Simulation summary

crystal  space group  functional  remark  activation barrier E$_a$ for dissociating gaseous N$_2$ on the surface, calculated with the RPBE functional [eV]
HfMoGe(210) surface  No. 62  RPBE  on (210), nearest to Hf and Mo  0.07